DFT results

Formula  Symmetry  System  Theory  Remark  Result
ThGa2  P6/mmm  holes  r2SCAN + spin-orbit coupling  The undoped crystal's own electrons and holes change the coefficient by 10 μV/K or more up to 10²¹ per cm³ at 300 K, up to 10²¹ at 600 K and up to 10²¹ at 900 K, and the second set's often at heavier doping and lower temperature too. Those values, of which some even have their sign reversed, hang on the overlap, and on giving electrons and holes the same relaxation time. r2SCAN can close a real gap  absolute Seebeck coefficient S(T = 600 K) at doping level N = 1e+18 cm⁻³ -55 uV/K; absolute Seebeck coefficient S(T = 600 K) at doping level N = 1e+19 cm⁻³ -55 uV/K; absolute Seebeck coefficient S(T = 600 K) at doping level N = 1e+20 cm⁻³ -54 uV/K; absolute Seebeck coefficient S(T = 600 K) at doping level N = 1e+21 cm⁻³ 10 uV/K
Sc<sub>6</sub>CoTe<sub>2</sub>  P-62m  -  DFT-r2SCAN  -  shortest Sc–Co distance 2.62 Å; shortest Sc–Te distance 3.03 Å
Y<sub>2</sub>MnCrO<sub>6</sub>  P2<sub>1</sub>/c  (010) surface, top layer 2 O, then Y, pattern: 2 of 2 that end so  r2SCAN+U  -  on-site magnetic moment μ of the outermost Cr atoms 2.32 μ_B; on-site magnetic moment μ of the outermost Mn atoms 3.16 μ_B
ilmenite-type ZnSiO3  R-3  at 600 K  DFT-r2SCAN  -  lattice thermal conductivity 6.2 W/(m K); κ<sub>L</sub> (isotopically pure) 6.2 W/(m K); κ<sub>L</sub> at 100 nm grain size 5.1 W/(m K); lattice contribution to the thermal diffusivity 1.5 mm²/s; constant-volume heat capacity 4.10 MJ/(m³ K); heat-capacity-weighted anharmonic linewidth (% of frequency) 3.2
Tl<sub>2</sub>BaBe<sub>2</sub>F<sub>8</sub>  R-3m  -  r2SCAN+rVV10  -  formation energy relative to the convex hull 6 meV/atom; cohesive energy 4.94 eV per atom; ρ<sub>calc</sub> 6.20 g/cm^3; formation energy with SOC -3.230 eV per atom
BaSrTi<sub>2</sub>O<sub>6</sub>  P4/mmm  -  DFT-r2SCAN  -  shortest Ti–O distance 1.93 Å; shortest Sr–O distance 2.75 Å; shortest Ba–O distance 2.79 Å
Ga2B4As3Sb3  P3m1  -  MACE-MPA-0 (machine-learned potential)  without LO-TO splitting  highest-frequency Γ mode without LO–TO splitting 475 cm^-1
Cs<sub>2</sub>Mo<sub>3</sub>O<sub>9</sub>(SeO<sub>3</sub>)  P6<sub>3</sub>  T = 600 K  DFT-r2SCAN  -  median phonon group velocity (heat-carrying modes, κ<sub>max</sub> direction) 1.4 km s⁻¹; median phonon scattering time for heat-carrying modes in the direction of best heat conduction 0.98 ps
In<sub>3</sub>Ga<sub>2</sub>As<sub>5</sub>  C2  +1.2% equibiaxial strain in (100)  DFT-PBEsol  -  energy relative to the unstrained structure 1.933 meV/atom; mean in-plane normal stress in the tension-positive convention 1.097 GPa
Sr<sub>2</sub>Cu(AsO<sub>4</sub>)<sub>2</sub>  C2/m  (001) surface, top layer O, then O and Sr  DFT-r2SCAN  -  mean tensile surface stress (τ<sub>11</sub> + τ<sub>22</sub>)/2 0.7 N/m
trigonal RbLi5Bi2  P3m1, no. 156  -  DFT-PBEsol  without LO-TO splitting  highest-frequency Γ mode without LO–TO splitting 426 cm^-1
Y7TaSi8O28  P1  -  DFT-r2SCAN  -  formation energy from the elements -3.37 eV per atom